Task: estimate the DFT-r2SCAN result for Y4AgSe3 (Cmmm).
Answer: Re(ε) at 633 nm -0.91 and Im(ε) at 633 nm 11

Task: estimate the r2SCAN+rVV10 result for a CuPt-ordered GaAs0.5P0.5(01-18) slab (R3m).
Answer: E_surf 0.9 J m-2

Task: estimate the DFT-HSE06 result for Fe on Ti's site in Ba4TiN4 (P-1) (remark: further charges may be stable).
Answer: trap level E_t − E_v (2+/+) 0.53 eV, trap depth E_c − E_t (2+/+) 1.14 eV, trap level E_t − E_v (+/-) 0.68 eV and trap depth E_c − E_t (+/-) 0.99 eV

Task: estimate the DFT-r2SCAN result for TiVP (Pnma).
Answer: bulk modulus 197 GPa

Q: What does GW (G0W0 from r2SCAN) give for BaZn(CO3)F2 (P63/m)?
A: The calculated direct band gap is 8.58 eV, the Z(VBM) is 0.80, the QP renormalization factor Z_CBM is 0.86, the calculated E_g (with SOC) is 8.47 eV and the calculated minimum vertical band gap in the presence of SOC is 8.58 eV.

Task: estimate the PET-OMat-S (machine-learned potential) result for In5AlN3P3 (P3m1).
Answer: lowest ω_opt(Γ) (< 0 if imaginary) 33.58 1/cm

Task: estimate the DFT-r2SCAN result for Rb3Na2HgF9 (P-3m1).
Answer: maximum ρλ over the transport axes 223 ×10⁻¹⁶ Ω m² and spin polarization of the current -100 %

Task: estimate the r2SCAN+rVV10 result for CuC6O4N8H4 (P-1).
Answer: effective density of states in the valence band at room temperature 3.9e+20 cm⁻³ and VB1–VB2 splitting in the spin channel of the VBM 0.06 eV

Task: estimate the DFT-HSE06 result for the XPS B 1s signal of Mg3BN3 (P4/mmm).
Answer: binding energy relative to the valence band maximum 189.74 eV

Task: estimate the r2SCAN and r2SCAN+rVV10 result for K2NaGaP2 (Ibam).
Answer: highest polar LO phonon frequency 322 1/cm

Q: What does r2SCAN+rVV10 give for Sr2Pd3Sb3 (Immm)?
A: The Re(ε) at 633 nm is 0.81 and the Im(ε) at 633 nm is 11.

Q: What does DFT-r2SCAN give for Na2TlPTe4 (I-42m)?
A: The formation enthalpy is -0.5 eV per atom.

Task: estimate the r2SCAN+rVV10 result for V4S9Br4 (P4/nmm).
Answer: volume per atom 25 Å³/atom

Q: What does DFT-r2SCAN give for KScTe2 (R-3m)?
A: The bulk modulus is 33 GPa.

Q: What does r2SCAN+rVV10 give for La4BiAs2Te (P2/m) (remark: metallic, and in good metals electrons carry most of the heat)?
A: The K/G is 1.73, the P-wave velocity V_P is 4.11 km s⁻¹, the transverse sound velocity is 2.35 km s⁻¹, the average elastic wave velocity v_m is 2.61 km s⁻¹, the Debye temperature T_D is 244 K and the lower limit of lattice thermal conductivity is 0.49 W/m·K.

Task: estimate the DFT-HSE06 result for MgBeHg2S4 (I-42m).
Answer: volume per atom 22 Å³/atom

Q: What does DFT-r2SCAN give for CaY2InO (P4/mmm)?
A: The ħω_p (intraband, unscreened) is 2.97 eV, the lowest unscreened intraband plasma energy over electric-field directions is 2.41 eV, the energy of the lowest-lying plasmon is 0.69 eV, the optical transparency window width ΔE above the plasmon is 0.12 eV, the total solar absorptance of an opaque surface is 50 % and the light transmittance τ_v of a 10 nm layer is 25 %.

Task: estimate the SG4 result for a neutral Ag vacancy (next to 5 Ag, 2 Al and 5 Cu) in Ag5Cu6Al (Cm) (36-atom cell).
Answer: D(E) averaged from about 0.4 eV below to about 0.4 eV above E_F 0.292 states/eV per atom

Task: estimate the r2SCAN+D3(BJ) result for ordered Sc0.2Al0.4Ga0.4N (R3m).
Answer: calculated bandgap energy 2.9 eV

Task: estimate the DFT-PBEsol result for ordered Cs0.5Li0.5BC7 (Amm2).
Answer: volume per atom 12 Å³/atom

Q: What does DFT-r2SCAN give for RbY(SeO3)2 (Pnma)?
A: The optical permittivity ε_opt is 2.93, the ionic part of the relative permittivity is 5.02, the optical index n is 1.71, the linear birefringence is 0.106, the reflectivity below the band gap is 0.069 and the α_e is 16.5 Å³ per formula unit.

Task: estimate the DFT-r2SCAN result for Nb4Rh5As5 (I-4).
Answer: effective mass of holes in the a–b plane 3.6 m0 and m_h* (∥ c) 1.0 m0

Q: What does DFT-PBEsol give for LiZnPO4 (I-4)?
A: The lowest ω_opt(Γ) (< 0 if imaginary) is 166.2 1/cm.

Task: estimate the r2SCAN+rVV10 result for In3TeBr7 (Cm).
Answer: calculated direct band gap 2.17 eV and calculated E_g (with SOC) 2.03 eV

Task: estimate the DFT-r2SCAN result for Rh2Zn2Ge (P4/mbm).
Answer: formation enthalpy -0.4 eV per atom

Q: What does MACE-MPA-0 (machine-learned potential) give for Hf2TaVCr8 (P-4m2)?
A: The volume per atom is 14 Å³/atom.

Q: What does DFT-r2SCAN give for Y5Al3C4 (P4/mbm)?
A: The yttrium 4d density of states at the Fermi energy per eV per yttrium atom is 0.55, the aluminum 3p density of states at the Fermi energy per eV per aluminum atom is 0.24 and the carbon 2p density of states at the Fermi energy per eV per carbon atom is 0.12.

Task: estimate the r2SCAN+rVV10 with HSE06 band edges result for tellurium on the cadmium site (Te_Cd) in Cd3Te2Se (Cc) (Wyck. 4a, frac. coords. 0.0 0.24 0.52).
Answer: ZPL position for electron capture by a center of charge +1 0.84 eV, lattice relaxation energy for electron capture by the +1 charge state 0.35 eV, average vibrational quantum for electron capture by a centre of charge +1 15 meV, Huang–Rhys factor S (lower bound, electron capture, q = +1) 24.0, classical barrier height E_b for radiationless electron capture at defect charge +1 0.17 eV and free-to-bound emission peak (radiative electron capture, initial q = +1) 0.49 eV

Task: estimate the DFT-r2SCAN result for Ti2Ni3CuGa2 (P3m1).
Answer: crystal density 7.444 g cm⁻³, mean NN distance 2.429 Å, length of lattice vector a 4.009 Å, lattice parameter c 7.611 Å and average nearest-neighbor distance around Ti (CN = 14) 2.777 Å

Q: What does DFT-r2SCAN give for MgHfIrAl (F-43m)?
A: The C11 is 205 GPa, the C12 is 134 GPa and the C44 is 115 GPa.

Task: estimate the DFT-r2SCAN result for Sm3IrO7 (P212121).
Answer: crystal density 8.41 g cm⁻³ and energy relative to competing phases -3 meV/atom

Q: What does r2SCAN with HSE06 band edges give for a bismuth-for-titanium substitution (Bi_Ti) in anatase (TiO2) (under the most favorable growth conditions for the defect)?
A: The formation energy at the VBM for charge state +1 is -0.08 eV, the formation energy at the VBM for charge state 0 is 2.54 eV and the formation energy at the VBM for charge state -1 is 4.82 eV.